- orthorhombic GaZn2O2N (#36), C(O) center: r2SCAN with HSE06 band edges (remark: further charges may be stable) (0/-1) charge transition level above the VBM 1.98 eV, (0/-1) charge transition level below the CBM 0.66 eV
- (102) orthorhombic ditantalum pentoxide surface (#51), terminated by a half layer of TaO over O, from the bulk band edges: r2SCAN conduction band minimum below the vacuum level 3.7 eV [lab value: Ta2O5 (phase not stated): surface electron affinity 3.3 eV]
- cubic MnTi4Se8 (#216): PBEsol+DMFT largest local d moment surviving at long times in the paramagnet 4.303 μB, largest instantaneous d-shell magnetic moment 4.367 μB
- orthorhombic GaAlCoY (#36): PBEsol formation energy per atom -0.6 eV per atom
- scheelite-type scandium orthovanadate, CB electrons: r2SCAN+SOC Seebeck coefficient at 300 K and a carrier concentration of 1e+18 cm⁻³ -756 uV/K, Seebeck coefficient at 300 K and a carrier concentration of 1e+19 cm⁻³ -558 uV/K, Seebeck coefficient at 300 K and a carrier concentration of 1e+20 cm⁻³ -363 uV/K, Seebeck coefficient at 300 K and a carrier concentration of 1e+21 cm⁻³ -187 uV/K
- orthorhombic AuLa2Ge (#38), fixed La2RhGe cell: r2SCAN density of states N(E) averaged over approximately EF ± 0.2 eV 0.643 states/eV per atom, average vF 3.479 10⁵ m/s, direction-averaged ωp 3.103 eV, bulk resistivity × MFP, directional mean 20.04 10⁻¹⁶ Ω m²
- orthorhombic dimolybdenum pentoxide (#65): r2SCAN calculated density 4.94 g/cm3, cohesive energy 5.71 eV per atom, total DOS at the Fermi energy 0.166 per eV per atom
- orthorhombic BiAl2SbO8 (#71): r2SCAN hole effective mass (harmonic mean over directions) 1.320 m0, ω_max(Γ) of the simulation cell 771.8 cm⁻¹, formation energy referenced to the Cmmm phases of AlBiO4 and AlSbO4 6.636 meV/atom